Computed values

PET-OMAD-S (machine-learned potential) predicts that TaRhCu (#107) has a formation energy of -0.32 eV per atom.
r²SCAN gives Sr4Ag (#87) a formation energy of -0.07 eV per atom.
r²SCAN predicts that Nb3C2 (#70) has a formation energy of -0.63 eV per atom.
r²SCAN+D3(BJ)-ATM predicts that CaLa2TiO6 (C2/m) has a formation energy of -3.60 eV per atom.
r²SCAN predicts that Cd2Si2AsP3 (#5) has a formation energy of -0.27 eV per atom.
r²SCAN predicts that Nb6Co9Sb8 (#216) has a formation energy of -0.27 eV per atom.
r²SCAN+D4 gives PtAu3H2 (#63) a formation energy of 0.01 eV per atom.
r²SCAN predicts that Lu6Mn23 (#225) has a formation energy of -0.11 eV per atom.
r²SCAN+rVV10 predicts that Rb2SrCl4 (#55) has a formation energy of -2.56 eV per atom.
HSE gives Cs2Co4Se3S (#38) (remark: doubtful) a formation energy of -0.86 eV per atom.
r²SCAN gives Ni5ZnGa4 (#123) a formation energy of -0.34 eV per atom.
r²SCAN predicts that Ti3Ga2 (I4/mmm) has a formation energy of -0.43 eV per atom.